DFT-r2SCAN gives AgSF$_6$ (Fm-3m) a unit cell volume of 545.0 Å³ and a number of formula units Z of 4.
DFT-PBEsol gives Ga$_2$In$_2$PdSr (Cmc2$_1$) a volume of the conventional unit cell (Z = 4) of 522.0 Å³.
r2SCAN+U predicts that BaMn2Fe4O11 (Cc) has a cell volume V (Z = 4) of 784.8 Å³ and a volume per atom of 10.90 Å³.
PET-MAD-S 1.6 (machine-learned potential) gives AlSb (P42/mnm) a cell volume V of 247.4 Å³ and a number of atoms in the cell of 8.
DFT-PBEsol predicts that Hf$_{10}$Si$_6$C (P-31m) has a unit cell volume (Z = 1) of 289.2 Å³.
PET-OMat-S+D3(BJ) (machine-learned potential) gives BiSb7Te12 (R3m) a cell volume V (hexagonal axes) of 1932 Å³ and a number of formula units Z of 3.
MACE-MPA-0 (machine-learned potential) predicts that Au$_2$Sr$_4$O (P2$_1$/m) has a volume of the unit cell (14 atoms) of 457.3 Å³.
DFT-PBEsol predicts that Fe$_5$W$_4$Ge (P4/mmm) has a cell volume V (10 atoms) of 128.6 Å³.
MACE-MPA-0 (machine-learned potential) predicts that TiSi2 (Immm) has a conventional cell volume (Z = 2) of 82.82 Å³.
SevenNet-0 (machine-learned potential) predicts that Hg$_3$La$_2$Ca (P4/mmm) has a unit-cell volume (6 atoms) of 175.7 Å³.
DFT-PBE predicts that ZnRh$_2$Nb (Fm-3m) has a unit-cell volume of 239.4 Å³ and a number of formula units Z of 4.
DFT-r2SCAN gives H2Pd2Th (P6/mmm) a unit cell volume (5 atoms) of 67.84 Å³.
DFT-r2SCAN predicts that Sc2Mg (P-3m1) has a unit-cell volume (3 atoms) of 73.35 Å³.
DFT-r2SCAN gives TiHfSr$_4$O$_8$ (Cmmm) a unit cell volume of 402.8 Å³ and a number of formula units Z of 2.
r2SCAN+rVV10 predicts that C$_7$H$_{16}$F$_3$NO$_3$S (P-1) has a cell volume (Z = 2) of 572.3 Å³.
DFT-r2SCAN predicts that NaCu4As2 (R-3m) has a cell volume V (hexagonal axes) of 340.0 Å³, a number of formula units Z of 3 and a volume per atom of 16.19 Å³.
r2SCAN+rVV10 predicts that Mg3As2 (Ia-3) has a unit cell volume (80 atoms) of 1875 Å³.
DFT (LDA) predicts that zinc-blende CdTe (F-43m) has a volume of the unit cell of 260.8 Å³ and a number of atoms in the cell of 8.
vdW-DF-C09 gives Ag5Al (P4/mmm) a unit-cell volume of 99.53 Å³, a number of atoms in the cell of 6 and a volume per atom of 16.59 Å³.
DFT-r2SCAN gives Al$_6$GaHf (Cmmm) a unit cell volume (16 atoms) of 268.5 Å³.
DFT-r2SCAN predicts that Al$_4$CuCo$_2$Mn (Cmmm) has a unit-cell volume (Z = 2) of 196.0 Å³.
DFT-r2SCAN gives ordered W$_{0.625}$Mo$_{0.375}$ (P-4m2) a unit cell volume of 128.3 Å³ and a number of atoms in the cell of 8.
DFT-HSE06 gives HfTaZr2Ge2 (P4mm) a volume of the unit cell (6 atoms) of 113.0 Å³.
rVV10 predicts that Si$_2$H$_2$Cl$_4$ (P2$_1$/c) has a unit-cell volume (16 atoms) of 356.8 Å³.
PET-MAD-S 1.6 (machine-learned potential) gives InTi$_4$MgN$_2$ (P-6m2) a unit cell volume (8 atoms) of 115.9 Å³.
DFT-r2SCAN gives Pd$_7$SbTe$_2$ (I4/mmm) a volume of the conventional unit cell (20 atoms) of 370.8 Å³ and a volume per atom of 18.54 Å³.
rVV10 gives OsOI$_2$ (Immm) a conventional cell volume of 201.7 Å³ and a number of formula units Z of 2.
DFT-r2SCAN gives CsNaAg2Te2 (I4/mcm) a unit cell volume of 850.1 Å³ and a number of formula units Z of 4.
rev-vdW-DF2 gives RuO$_4$ (C2/c) a volume of the unit cell of 306.1 Å³ and a number of atoms in the cell of 20.
DFT-PBEsol predicts that V4InAlC2 (P-6m2) has a volume of the conventional unit cell of 98.82 Å³, a number of formula units Z of 1 and a volume per atom of 12.35 Å³.
DFT-r2SCAN gives GaNi$_2$Cd (P4/mmm) a volume of the conventional unit cell (4 atoms) of 53.26 Å³.
DFT-HSE06 gives Sn2IF3 (P-3m1) a unit cell volume (Z = 1) of 164.8 Å³ and a volume per atom of 27.46 Å³.